First-principles data

With hybrid DFT (HSE06), we obtain for Hg3CrO2F6 (C2/m) a largest unsigned sphere-projected magnetic moment among chromium sites of 1.64 μB.
With DFT (LDA), we obtain for NaLaNiCuAs2 (P-6m2) a calculated electronic band gap of 0.00 eV.
Calculations on ZrAsP (P4/nmm) with DFT (r2SCAN) yield a perceptual lightness L* of 80, a CIELAB red-green coordinate a* of -3, a yellowness (b*) of 4 and a metric chroma C*ab of 5.
Calculations on Mg6GaAl (P4/mmm) with hybrid DFT (HSE06) (remark: doubtful: it includes the strain energy of another functional's geometry) yield a formation energy per atom of -0.03 eV atom⁻¹.
With hybrid DFT (HSE06), we obtain for a (110)-oriented Zr4MnRh3 surface (P4/mmm) (film 9.1 angstroms in thickness) (remark: doubtful) a DOS within ~0.2 eV of EF of 0.402 states/eV per atom.
With DFT (r2SCAN), we obtain for Ba3CaAg4 (P4/mmm) an average net Bader charge per Ba atom of 1.11 e, an average net Bader charge per Ca atom of 1.36 e and an average net Bader charge per Ag atom of -1.17 e.
Calculations on NiTiTe2 (Pmna) with r2SCAN+rVV10 yield a perceptual lightness L* of 71, a CIELAB red-green coordinate a* of 2, a yellowness (b*) of 1 and a metric chroma C*ab of 2.
Calculations on V5P3 (P6_3/mcm) with DFT (r2SCAN) yield a volume magnetization μ0M of 0.010 T and a spin polarization P at the Fermi energy of 1 %.
With DFT (r2SCAN), we obtain for Mn6ZnGaN2 (Fm-3m) a formation energy per atom of -0.39 eV atom⁻¹.
Experimentally, AlAs (F-43m) has an electronic permittivity of 8.16 (zincblende). Calculations on aluminum arsenide (AlAs) with BLYP yield an ε∞ of 9.47.
Calculations on Ba2Pt2Pd2As3 (I-4m2) (on the lattice of Ba2Pt2Pd2P3) with DFT (r2SCAN) yield an elastic modulus C44 of 44.43 GPa, a polycrystalline Poisson's ratio ν (Hill average) of 0.358, a polycrystalline longitudinal elastic wave velocity vl of 4.474 km s⁻¹, a transverse elastic wave velocity in the polycrystal of 2.103 km s⁻¹ and a θD^el of 258.2 K.
Calculations on Va_Zn in defect chalcopyrite zinc aluminum telluride with r2SCAN+rVV10 with HSE06 band edges (remark: further charges may be stable) yield a number of unpaired electrons in the -1 charge state of 1 and a number of unpaired electrons in the -2 charge state of 0.00.
Calculations on Ti2AlGe3 (Amm2) with DFT (r2SCAN) yield a shear modulus of 88 GPa and a Young's modulus of 213 GPa.
Calculations on Cd2Si(P2O7)2 (C2/c) with DFT (r2SCAN) yield a hull distance of 4 meV per atom, a cohesive energy Ec of 5.17 eV atom⁻¹ and a crystallographic density Dx of 3.65 g/cm³.
With DFT (PBEsol), we obtain for CsLi2TlSiO4 (Ima2) a crystallographic density Dx of 5.63 g/cm³ and a signed distance to the hull of all other phases (positive above) of 53 meV per atom.
With DFT (r2SCAN), we obtain for MgHfZn4 (P6/mmm) a formation energy per atom of -0.24 eV atom⁻¹.
Calculations on Cu6AlSi (P4/mmm) with DFT (r2SCAN) yield a compression modulus of 160 GPa.
Calculations on chalcopyrite-type BeSiP2 with DFT (r2SCAN) yield an effective mass of electrons in the (001) plane of 0.39 m0 and an effective mass of electrons along the crystallographic c axis of 0.31 m0.
With PET-MAD-S 1.6 (machine-learned potential), we obtain for SrCaNI (P63mc) an elastic modulus C44 of 27.97 GPa, a polycrystalline Poisson's ratio ν (Hill average) of 0.236, a polycrystalline longitudinal elastic wave velocity vl of 4.500 km s⁻¹, a transverse elastic wave velocity in the polycrystal of 2.646 km s⁻¹ and a θD^el of 299.3 K.
With DFT (r2SCAN), we obtain for PdAuIn2 (P4/mmm) (5 GPa) a volume of 17.9 Å³ per atom.
Calculations on NiPd2O5 (P2_1/c) with r2SCAN+U yield a crystallographic density Dx of 7.03 g/cm³ and a signed distance to the hull of all other phases (positive above) of 35 meV per atom.
With DFT (r2SCAN), we obtain for Ta4CoNi (Cmmm) (superlattice with 2/2 periodicity) a DOS within ~0.4 eV of EF of 0.859 states/eV per atom.
With DFT (r2SCAN), we obtain for marcasite LiO2 (Pnnm) a magnitude of e²qQ/h at the O site of 15.5 MHz and a frequency of the uppermost O NQR line of 4.21 MHz.
Calculations on Nb6GeSb (Pm-3) (superlattice with 1/1 periodicity) with PET-OMat-S (machine-learned potential) yield a formation energy per atom of -0.26 eV atom⁻¹.